Calculated properties

Crystal	Functional	Remark	Result
film of tetragonal Ba$_{2}$TiSi$_{2}$O$_{8}$(100) on hexagonal WSe$_{2}$(0001)	r2SCAN+rVV10	-	work of separation 0.27 J/m^2; shortest interatomic distance across the interface 2.96 Å; interface dipole Δ -0.36 eV
film of fcc Ni(100) on cubic SrHg(100)	r2SCAN+rVV10	-	work of separation 2.58 J/m^2; shortest interatomic distance across the interface 2.47 Å; Φ(Ni) − Φ(SrHg) 1.15 eV
I4/m Hf5Te4(110) on Fm-3m YH2(111)	r2SCAN+rVV10	-	work of separation 1.09 J/m^2; shortest interatomic distance across the interface 2.07 Å; Φ(Hf$_{5}$Te$_{4}$) − Φ(YH$_{2}$) 0.57 eV
film of tetragonal Sn(100) on orthorhombic Cu$_{2}$GeTe$_{3}$(010)	r2SCAN+rVV10	-	work of separation 0.514 J/m^2; shortest interatomic distance across the interface 2.68 Å; Φ(Sn) − Φ(Cu$_{2}$GeTe$_{3}$) -0.558 eV
film of cubic SrTl(100) on wurtz-stannite Cu$_{2}$MgSiSe$_{4}$(010)	r2SCAN+rVV10	this method failed a lab check: work of separation	work of separation 1.18 J/m^2
film of orthorhombic SnS(100) on tetragonal Bi$_{2}$O$_{2}$Se(103), lattice match 2	r2SCAN+rVV10	-	work of separation 0.522 J/m^2; shortest interatomic distance across the interface 2.25 Å; interface dipole Δ 0.197 eV
film of tetragonal SnO$_{2}$(110) on cubic SrTiO$_{3}$(110)	r2SCAN+rVV10	-	work of separation 1.05 J/m^2; shortest interatomic distance across the interface 2.03 Å; interface dipole Δ 1.02 eV
Fm-3m Ni(100) on R-3m NaInSe2(10-11)	r2SCAN+rVV10	this method failed a lab check: work of separation	work of separation 2.01 J/m^2
film of tetragonal Ga$_{2}$AsP(100) [zincblende (110)] on monoclinic Ba$_{3}$P$_{14}$(010)	r2SCAN+rVV10	-	work of separation 0.60 J/m^2; shortest interatomic distance across the interface 2.20 Å; interface dipole Δ 0.92 eV
film of α-Ti$_{3}$SiC$_{2}$(0001) on tetragonal CuGaS$_{2}$(101)	r2SCAN+rVV10	this method failed a lab check: work of separation	work of separation 3.15 J/m^2
film of cubic Xe(110) on hexagonal BeO(11$\bar{2}$0)	r2SCAN+rVV10	-	work of separation 0.13 J/m^2; shortest interatomic distance across the interface 3.46 Å; interface dipole Δ -0.06 eV
film of rhombohedral RbTmS$_{2}$(10$\bar{1}$4) on rhombohedral ZnSnF$_{6}$(01$\bar{1}$2)	r2SCAN+rVV10	-	work of separation 0.524 J/m^2; shortest interatomic distance across the interface 2.20 Å; interface dipole Δ -1.38 eV
film of cubic TiC(100) on hexagonal Re(10$\bar{1}$0)	r2SCAN+rVV10	-	work of separation 3.87 J/m^2; shortest interatomic distance across the interface 2.13 Å; Φ(TiC) − Φ(Re) -0.272 eV
film of SiC(111)B (F$\bar{4}$3m) on trigonal HfS$_{2}$(0001)	r2SCAN+rVV10	-	work of separation 0.69 J/m^2; shortest interatomic distance across the interface 2.22 Å; interface dipole Δ -0.06 eV
film of CrB-type NiB(010) on tetragonal MgF$_{2}$(100)	r2SCAN+rVV10	this method failed a lab check: work of separation	work of separation 0.494 J/m^2
film of orthorhombic RuSb$_{2}$(101) on tetragonal K$_{2}$PdCl$_{4}$(001)	r2SCAN+rVV10	-	work of separation 0.40 J/m^2; shortest interatomic distance across the interface 2.51 Å; interface dipole Δ 1.93 eV
film of face-centered cubic Ag(111) on tetragonal TaO$_{2}$(101), lattice match 2	r2SCAN+rVV10	-	work of separation 1.35 J/m^2; shortest interatomic distance across the interface 2.46 Å; Φ(Ag) − Φ(TaO$_{2}$) 1.13 eV
film of tetragonal MoSi$_{2}$(110) on tetragonal FePd(101)	r2SCAN+rVV10	-	work of separation 4.01 J/m^2; shortest interatomic distance across the interface 2.38 Å; Φ(MoSi$_{2}$) − Φ(FePd) -0.51 eV
film of rutile-type IrO$_{2}$(100) on tetragonal InGaP$_{2}$(112) [zincblende (110)]	r2SCAN+rVV10	this method failed a lab check: work of separation	work of separation 2.46 J/m^2
film of NaCl-type NaH(100) on cubic CdTe(110)	r2SCAN+rVV10	-	work of separation 0.333 J/m^2; shortest interatomic distance across the interface 1.88 Å; interface dipole Δ -1.79 eV
film of SiC(110) (F$\bar{4}$3m) on cubic CeO$_{2}$(110)	r2SCAN+rVV10	-	work of separation 1.91 J/m^2; shortest interatomic distance across the interface 1.66 Å; interface dipole Δ 2.53 eV
film of tetragonal RbN$_{3}$(100) on tetragonal SnO$_{2}$(100), lattice match 2	r2SCAN+rVV10	-	work of separation 0.638 J/m^2; shortest interatomic distance across the interface 2.23 Å; interface dipole Δ -1.81 eV
film of hcp Er(0001) on cubic NiAl(111)	r2SCAN+rVV10	-	work of separation 3.72 J/m^2; shortest interatomic distance across the interface 2.47 Å; Φ(Er) − Φ(NiAl) -1.03 eV
film of hexagonal Co(0001) on fcc Ni(111)	r2SCAN+rVV10	-	work of separation 5.05 J/m^2; shortest interatomic distance across the interface 2.46 Å; Φ(Co) − Φ(Ni) 0.140 eV